crystal & symmetry & system & functional & surface energy [J/m2] \\
\hline
Nb2VSe9(0 1 0) & P-1 & - & r²SCAN+rVV10 & 0.47 \\
Sr2Cu(0 1 0) & C2/m & 8.6 Å thick & r2SCAN & 0.58 \\
spinel MnCr2S4 & Fd-3m & (111) surface & r2SCAN & 1.01 \\
Sr3RhTi2O9 & P-3m1 & (10-10) surface, ending in half a plane of O over SrTiO, 2 O and SrRhO & r2SCAN & 1.22 \\